Computed values

molybdenite (MoS2) (P63/mmc) (light: 405, lifetime: 1, gap: G0W0, bands: semilocal) was studied in a photovoltaic cell's simulation (drift-diffusion, with G0W0's gap and AMSET on r2SCAN's bands), where its PCE under a 405 nm laser equals 25.9 %, its open-circuit photovoltage under laser excitation at 405 nm equals 0.96 V, its short-circuit current per unit incident power under 405 nm laser illumination equals 327 mA/W and its FF (laser, λ = 405 nm) equals 83 %.